Calculated properties

HISS run on W2Mo [Cmcm] finished: cell volume V (12 atoms) = 187.1 Å³
r2SCAN meta-GGA run on tetragonal V5Si3 finished: conventional cell volume (Z = 4) = 416.0 Å³
SevenNet-0+D3(BJ) (machine-learned potential) run on ordered In0.25Ga0.75Se0.5S0.5 [Pm, monoclinic] finished: unit-cell volume = 393.6 Å³, number of atoms in the cell = 16
r2SCAN+rVV10 run on Ba2AcAu3Si3 [P3m1, trigonal] finished: unit cell volume (Z = 1) = 236.0 Å³